Calculated properties

Within HSEsol, Cs8MnAu8I15Br8 (P1) is found to have a net moment of 4.50 μB/formula unit.